Cu2CdO4 (I41/a) by r2SCANh => cell volume V 295.7 Å³, number of formula units Z 4, volume per atom 10.56 Å³
RbNaTiO3 (Cmcm) by r2SCAN meta-GGA => volume of the unit cell 356.9 Å³, number of atoms in the cell 24, volume per atom 14.87 Å³
Ir3Ga2Al (P4/mmm) by GGA-PBEsol => unit-cell volume (6 atoms) 81.83 Å³, volume per atom 13.64 Å³
Mn3PbGe2 (P6/mmm) by GGA-PBEsol => unit cell volume 94.69 Å³, number of atoms in the cell 6, volume per atom 15.78 Å³
GeSiS4 (I-4) by GGA-PBE => unit cell volume 288.2 Å³, number of atoms in the cell 12
Sn2OF5 (C2/m) by r2SCAN meta-GGA => cell volume V (Z = 4) 457.9 Å³
CaLa2Co (R3m) by r2SCAN meta-GGA => unit cell volume (hexagonal axes, 12 atoms) 414.7 Å³, volume per atom 34.56 Å³
Ag3GaSiO5 (P-4) by r2SCAN meta-GGA => unit cell volume 536.8 Å³, number of atoms in the cell 40